According to GGA-PBEsol, SrAcAlO4 (I4mm) has a magnetic moment per formula unit of 0.00 μB.
At the GGA-PBE level, YFeH₃ (Pm3̄m) shows a magnetic moment per formula unit of 0.00 μB.
At the rSCAN level, LiPbTiH₆ (I4̄m2) (remark: another spin order may be lower) shows a magnetic moment per formula unit of 0.74 μB.
According to r²SCAN, CuZnO2 (C2/m) has a magnetic moment per formula unit of 0.00 μB.
At the r²SCAN level, Ti₂Co₃Al₂ (R3m) (remark: doubtful: two programs disagree under PBEsol; another spin order may be lower) shows a magnetic moment per formula unit of 3.91 μB.
At the r²SCAN level, Ba2Os2Cu4As3P2 (I4/mmm) shows a magnetic moment per formula unit of 0.00 μB.
According to r2SCAN+U, Li2CrF6 (P21/c) (remark: the magnetic order is undecided) has a magnetic moment per formula unit of 2.00 μB.
At the r²SCAN level, FeZn (P4/mmm) shows a magnetic moment per formula unit of 2.5 μB.
At the r2SCAN+rVV10 level, PbBi (Cmcm) shows a magnetic moment per formula unit of 0.00 μB.
According to r²SCAN, CoNi₃Zn₂Al₂ (P4/mmm) has a magnetic moment per formula unit of 0.00 μB.
At the r²SCAN level, Sn₃Ge (I4̄2d) shows a magnetic moment per formula unit of 0.00 μB.
According to PBE+D3(BJ), WReSe₃Te (P3m1) has a magnetic moment per formula unit of 0.47 μB.
At the r²SCAN level, Y₂PtO₅ (Cc) shows a magnetic moment per formula unit of 0.00 μB.
According to r2SCAN+U, AlCrW₂O₈ (P2/c) has a magnetic moment per formula unit of 0.00 μB.
At the r2SCAN+rVV10 level, Ba₂TiSnO₆ (Amm2) shows a magnetic moment per formula unit of 0.00 μB.
According to HSE, Zr₂TiN₄ (Pnma) has a magnetic moment per formula unit of 0.00 μB.
At the r²SCAN level, RbBi2F7 (Cmmm) shows a magnetic moment per formula unit of 0.00 μB.
According to HSE06+D3, Bi₂O₂IBr (P4/nmm) has a magnetic moment per formula unit of 0.00 μB.
At the r²SCAN level, Ca₂Co₂CuO₅ (Amm2) (remark: another spin order may be lower) shows a magnetic moment per formula unit of 4.78 μB.
At the r²SCAN level, ThRhGe (Cmcm) shows a magnetic moment per formula unit of 0.00 μB.
At the GGA-PBE level, NaGaSi₂O₆ clinopyroxene shows a magnetic moment per formula unit of 0.00 μB.
According to r2SCAN+U, trirutile Ta₂VO₆ has a magnetic moment per formula unit of 0.00 μB.
According to r2SCAN+rVV10, ZnPdScF₇ (P1̄) has a magnetic moment per formula unit of 0.00 μB.
According to r²SCAN, Zr2Ti2CrN5 (I4/mmm) (remark: another spin order may be lower) has a magnetic moment per formula unit of 2.94 μB.
According to r²SCAN, CrAsO4 (Cmcm) has a magnetic moment per formula unit of 0.00 μB.
According to r2SCAN+rVV10, CsK3U2Te6 (C2/m) has a magnetic moment per formula unit of 4.00 μB.
At the PBE+U level, Sr₂WCrO₆ (Fmmm) shows a magnetic moment per formula unit of 0.00 μB.
According to r²SCAN, ThMnRh₂ (Fm3̄m) has a magnetic moment per formula unit of 4.6 μB.
According to r²SCAN, IrCo₃ (C2/m) has a magnetic moment per formula unit of 6.54 μB.
According to MVS, VPt₂SSe₅ (Cm) (remark: another spin order may be lower) has a magnetic moment per formula unit of 1.00 μB.
According to PBEsol+SOC, NiCo₄ (I4/mmm) (remark: another spin order may be lower) has a magnetic moment per formula unit of 7.20 μB.
According to GGA-PBEsol, TiZr2Ga2 (P4/mbm) (remark: other calculations of this phase find no net moment) has a magnetic moment per formula unit of 1.15 μB.